Computed values

crystal, space group, theory, result
rhombohedral K4Ce3InSe8, No. 166, r²SCAN+rVV10, shortest In–Se distance 2.87 Å; shortest Ce–Se distance 2.96 Å; shortest K–Se distance 3.28 Å
cubic MnPd6Cu, No. 225, r²SCAN, shortest Mn–Pd distance 2.74 Å; shortest Pd–Cu distance 2.74 Å
C12H12CrO6, R3, r²SCAN+rVV10, shortest H–O distance 0.99 Å; shortest H–C distance 1.08 Å; shortest C–O distance 1.16 Å; C–C nearest-neighbor distance 1.40 Å; shortest Cr–C distance 1.82 Å
Li4Pm3TmTe8, R-3m, r²SCAN+rVV10, shortest Li–Te distance 3.03 Å; shortest Tm–Te distance 3.06 Å; shortest Pm–Te distance 3.13 Å
monoclinic Sr2PdAu, No. 11, r²SCAN, shortest Pd–Au distance 2.85 Å; shortest Sr–Pd distance 3.22 Å
orthorhombic La3SnS6, No. 36, r²SCAN+rVV10, shortest Sn–S distance 2.51 Å; shortest La–S distance 2.81 Å
C9H12N2O3, P-1, r²SCAN+rVV10, shortest H–N distance 1.01 Å; shortest H–O distance 1.02 Å; shortest C–H distance 1.08 Å; shortest C–O distance 1.22 Å; shortest C–N distance 1.34 Å
Ti4AgSi4, C2/m, r²SCAN, Si–Si nearest-neighbor distance 2.33 Å; shortest Ag–Si distance 2.45 Å; shortest Ti–Si distance 2.54 Å
Sr2BN2H, Pnma, r²SCAN, shortest B–N distance 1.33 Å; shortest Sr–H distance 2.50 Å
tetragonal SrVO3, No. 140, r²SCAN+U, shortest V–O distance 1.85 Å; shortest Sr–O distance 2.70 Å
tetragonal CrPt9Sb2, No. 123, r²SCAN, shortest Cr–Pt distance 2.78 Å; Pt–Pt nearest-neighbor distance 2.78 Å; shortest Pt–Sb distance 2.78 Å
tetragonal Sr5Si3, No. 140, r²SCAN, Si–Si nearest-neighbor distance 2.46 Å; shortest Sr–Si distance 3.27 Å
monoclinic Zr3Au4Al2, No. 12, r²SCAN, shortest Au–Al distance 2.57 Å; shortest Zr–Au distance 2.97 Å; Zr–Zr nearest-neighbor distance 2.98 Å
tetragonal Ca2Au3Zn4Sn, No. 115, r²SCAN, shortest Au–Zn distance 2.50 Å; shortest Zn–Sn distance 2.69 Å; shortest Ca–Zn distance 3.26 Å
orthorhombic ordered Ba0.5Sr0.5Si2, No. 20, r²SCAN, Si–Si nearest-neighbor distance 2.40 Å; shortest Sr–Si distance 3.29 Å; shortest Ba–Si distance 3.33 Å
Cs2Pd(N3)4, P21/c, r²SCAN, N–N nearest-neighbor distance 1.16 Å; shortest Pd–N distance 2.03 Å; shortest Cs–N distance 3.25 Å
hexagonal CrMnB4, No. 191, r²SCAN, B–B nearest-neighbor distance 1.74 Å; shortest Cr–B distance 2.29 Å; shortest Mn–B distance 2.31 Å
orthorhombic CaZn5Al2, No. 71, r²SCAN, shortest Zn–Al distance 2.50 Å; shortest Ca–Al distance 3.24 Å
monoclinic InGaBr3, No. 14, r²SCAN+rVV10, shortest Ga–Br distance 2.38 Å; Ga–Ga nearest-neighbor distance 2.38 Å; shortest In–Br distance 3.20 Å
orthorhombic In2Sn4Bi, No. 65, r²SCAN, In–In nearest-neighbor distance 3.10 Å; shortest In–Sn distance 3.21 Å; Sn–Sn nearest-neighbor distance 3.29 Å; shortest Sn–Bi distance 3.41 Å
triclinic KI4, No. 1, r²SCAN+rVV10, I–I nearest-neighbor distance 3.03 Å; shortest K–I distance 3.48 Å
tetragonal Ba2Au4Ga3Sn, No. 115, r²SCAN, shortest Au–Ga distance 2.63 Å; shortest Au–Sn distance 2.78 Å; shortest Ba–Au distance 3.51 Å
tetragonal CaLaBi, No. 139, r²SCAN+rVV10, shortest Ca–Bi distance 3.23 Å; La–La nearest-neighbor distance 3.32 Å
C28H20N2, P-1, r²SCAN+rVV10, shortest C–H distance 1.08 Å; C–C nearest-neighbor distance 1.34 Å; shortest C–N distance 1.34 Å